First-principles data

- Ca₂IrO₆Zn [#12]: DFT (LDA) (remark: other calculations of this phase find no net moment) net magnetic moment 1.40 μB per formula unit
- MnS₈V₃ [#186]: DFT (r2SCAN) net magnetic moment 6.0 μB per formula unit